Ag2PuF6 (space group Immm) was studied in r²SCAN, where its separation of the two highest valence bands in the VBM spin channel equals 0.04 eV.
Mg5Rh4Pt (space group P4/mmm) was studied in r²SCAN, where its Rh 4d electron count per atom (filled states) equals 8.9, its rhodium 4d band centre (filled states only, Fermi level at zero) equals -1.74 eV, its Pt 5d electron count per atom (filled states) equals 9.4 and its platinum 5d band centre (filled states only, Fermi level at zero) equals -3.16 eV.
Within r²SCAN, Sr3Al11 (space group Immm) is found to have a real part of the dielectric constant at a wavelength of 633 nm of -4.0 and an ε″(633 nm) of 28.
Within r²SCAN, Sm4Si2O7S3 (space group I4_1/amd) is found to have a largest phonon frequency in the Brillouin zone of 1044 cm^-1, a highest zone-center longitudinal optical phonon frequency of 1044 cm^-1, a mean vibrational frequency of 362 cm^-1, a Debye temperature θD from the average phonon frequency of 694 K, a widest gap in the phonon density of states of 161 cm^-1 and a zero-point vibrational energy (ZPVE) of 67.3 meV atom⁻¹.
Pmc2_1 InGaN2(010) [wurtzite (10-10)] covered by P6_3/mmc BN(0001) was studied in r²SCAN+rVV10 with HSE06 band edges, where its Ev(BN) - Ev(InGaN2) equals -0.497 eV and its Ec(BN) - Ec(InGaN2) equals 3.43 eV.
CrF4 (space group C2/c) was studied in r²SCAN+U+rVV10, where its Weiss temperature θW equals -5.9 K. In the lab, CrF4 (amorphous) shows a Curie-Weiss temperature of -70 K.
Within r²SCAN+rVV10, C8H28Cl8N4O2Sn (space group P-1) is found to have an average N Bader charge of -1.11 e, an average H Bader charge of 0.28 e, an average Sn Bader charge of 2.14 e, an average C Bader charge of 0.27 e, an average O Bader charge of -1.24 e and an average Cl Bader charge of -0.66 e.
Within HSE06+BSE, Na2ZrSeO6 (space group R-3) (-1% biaxial strain in the (0001) plane) is found to have an Eb^exc of the direct-exciton ground state of 0.536 eV and a refractive index at 589 nm including excitonic effects of 2.027.